We ran HSE06+BSE on RbNa₂F₃ (Immm) and found that its binding energy of the lowest direct exciton is 1.656 eV, its energy of the lowest bright exciton is 6.078 eV and its refractive index at 589 nm with excitons is 1.466.
When C2H4N2S2 (P21/c) is calculated with G0W0+BSE, the binding energy of the lowest direct exciton is 1.335 eV and the refractive index at 589 nm with excitons is 2.131.
When alpha-calcium difluoride (-0.5% uniaxial strain along [111]) is calculated with HSE06+BSE, the binding energy of the lowest direct exciton is 1.323 eV, the energy of the lowest bright exciton is 8.281 eV and the refractive index at 589 nm with excitons is 1.571. In the lab, unstrained CaF2 (Fm-3m) shows an exciton binding energy of 1 eV (single crystal, from exciton peak to conduction band bottom, spectra accuracy about 0.6 eV, X-ray emission/quantum yield spectra) and a refractive index of 1.434 (average index).
When CH₃SiNO (Pnma) (at 4 GPa) is calculated with G0W0+BSE, the binding energy of the lowest direct exciton is 1.778 eV, the energy of the lowest bright exciton is 7.238 eV and the refractive index at 589 nm with excitons is 1.713.
When MgLa2ZrO6 (R-3) is calculated with HSE06+BSE (remark: doubtful), the binding energy of the lowest direct exciton is 0.695 eV, the energy of the lowest bright exciton is 5.527 eV, the onset of strong absorption (10 per μm) is 5.535 eV, the reflectance at 589 nm is 13.37 % and the refractive index at 589 nm is 2.153.
We ran G0W0+BSE on BN (Fmm2) (at 0.5 GPa) and found that its binding energy of the lowest direct exciton is 0.719 eV, its energy of the lowest bright exciton is 5.882 eV and its refractive index at 589 nm with excitons is 2.103. When BN (cubic (zincblende), F-43m) at ambient pressure is measured, the refractive index is 2.117 (at 589 nm, 300 K). When BN (hexagonal, P63/mmc) at ambient pressure is measured, the exciton binding energy is 130 meV.
When SiGeS4 (I-4) (1 + 1 superlattice) is calculated with G0W0+BSE, the binding energy of the lowest direct exciton is 0.547 eV, the energy of the lowest bright exciton is 3.888 eV and the refractive index at 589 nm with excitons is 2.404.
We ran HSE06+BSE on CaIn₂TiO₆ (R3) (at 6 GPa) (remark: doubtful: the reference from which the result counts may be unsound) and found that its binding energy of the lowest direct exciton is 0.517 eV.